First-principles data

Within r²SCAN, GaLuO3 (space group P63cm) is found to have a highest mode slope of 4.3 cm-1/GPa, a highest mode Gruneisen parameter of 1.10, a least Gruneisen parameter of modes from 50 cm-1 of 0.3 and a bulk modulus of 182 GPa.

C18H17N3O (space group P21) was studied in HSE06, where its calculated band gap equals 3.71 eV.